{"formula": "tetragonal Cu2BeSiTe4", "sg": "I-42m", "xc": "r²SCAN+rVV10", "VBM-referenced center of mass of the occupied Te 5p partial DOS [eV]": -3.74}
{"formula": "orthorhombic CsCaAlTe3", "sg": "Cmcm", "xc": "r²SCAN+rVV10", "VBM-referenced center of mass of the occupied Te 5p partial DOS [eV]": -1.72}
{"formula": "monoclinic Ga2VBr8", "sg": "C2/m", "xc": "r²SCAN+U+rVV10", "VBM-referenced center of mass of the occupied Br 4p partial DOS [eV]": -2.65}
{"formula": "rhombohedral Zn2In2S5", "sg": "R3m", "xc": "r²SCAN+rVV10", "VBM-referenced center of mass of the occupied S 3p partial DOS [eV]": -3.49}